Calculated properties

Ba6Bi2PS (P21/c) was studied in r2SCAN+rVV10, where its magnetization M equals 0.10 Bohr magnetons per atom.

Within r2SCAN meta-GGA, CaIr3 (#164) (remark: the magnetic order is undecided) is found to have a magnetization M of 0.00 Bohr magnetons per atom.

Within r2SCAN meta-GGA, Al4Cr3 (#139) is found to have a magnetization M of 0.00 Bohr magnetons per atom.

In2Te3 (indium(III) telluride) (#9) was studied in r2SCAN+rVV10, where its magnetization M equals 0.00 Bohr magnetons per atom.

RbBeVSe3 (Cmcm) was studied in r2SCAN meta-GGA, where its magnetization M equals 0.00 Bohr magnetons per atom.

Within r2SCAN+U, Rb2LiUCl6 (Fm-3m) is found to have a magnetization M of 0.30 Bohr magnetons per atom.

FeGe2KO6 (#15) was studied in r2SCAN+U, where its magnetization M equals 0.00 Bohr magnetons per atom.

In3PbS8ScTl2 (#12) was studied in r2SCAN meta-GGA, where its magnetization M equals 0.00 Bohr magnetons per atom.

Sb4Sr3Y2 (#82) was studied in r2SCAN meta-GGA, where its magnetization M equals 0.00 Bohr magnetons per atom.

F8InLi2Ni (#65) was studied in r2SCAN meta-GGA, where its magnetization M equals 0.08 Bohr magnetons per atom.

Within DFT (PBEsol), SrMn2Sb2 (P-3m1) (+2% biaxial strain in the (0001) plane) (remark: not the ground state) is found to have a magnetization M of 1.42 Bohr magnetons per atom.

Within r2SCAN meta-GGA, LiSc2O3 (Cmcm) is found to have a magnetization M of 0.00 Bohr magnetons per atom.

Within r2SCAN meta-GGA, CaF8LiPu (#5) is found to have a magnetization M of 0.27 Bohr magnetons per atom.

Fe15Ti2Y2 (#166) was studied in r2SCAN meta-GGA, where its magnetization M equals 1.76 Bohr magnetons per atom.

TlCuPSe3 (P21/c) was studied in r2SCAN meta-GGA, where its magnetization M equals 0.00 Bohr magnetons per atom.

Within r2SCAN+rVV10, CoMo2Ti3 (#123) is found to have a magnetization M of 0.04 Bohr magnetons per atom.